r2SCAN meta-GGA gives CaCu$_{2}$Zn$_{3}$ (space group P6/mmm, no. 191) a net magnetic moment of 0.00 μB/formula unit.
HSEsol predicts that Be$_{2}$In$_{3}$Al$_{2}$Si$_{2}$N$_{9}$ (space group Pna2$_{1}$, no. 33) has a total spin moment per formula unit of 0.00 μB.
HSE06 hybrid DFT gives CuHf (space group Pm-3m) (remark: doubtful) a total magnetic moment of 0.66 μB per formula unit.
r2SCAN meta-GGA predicts that CsZn2InF6 (space group Fm-3m) has a total spin moment per formula unit of 0.00 μB.
DFT (PBEsol) gives Co$_{3}$PtN (space group Pm-3m, no. 221) a total magnetic moment of 4.97 μB per formula unit.
r2SCAN+rVV10 predicts that MgWSe4 (space group I-4) has a net magnetic moment of 0.00 μB per formula unit.
r2SCAN meta-GGA predicts that La6Co2Al (space group Immm) has a net magnetic moment of 0.00 μB per formula unit.
r2SCAN+rVV10 gives W$_{3}$TeSe$_{5}$ (space group Cmc2$_{1}$, no. 36) a magnetic moment of 0.00 μB/formula unit.
r2SCAN meta-GGA predicts that Ce$_{2}$Co$_{15}$Ga$_{2}$ (space group R-3m, no. 166) has a magnetic moment of 22.06 μB per formula unit.
AM05 predicts that AgFeI$_{4}$ (space group I-4, no. 82) (remark: not the ground state) has a net magnetic moment of 4.91 μB per formula unit.
HSE06 hybrid DFT gives TiVO$_{4}$ (space group Imm2, no. 44) a net magnetic moment of 1.00 μB/formula unit.
DFT (PBE) predicts that MgTe$_{2}$ (space group Pnnm, no. 58) has a net magnetic moment of 0.00 μB per formula unit.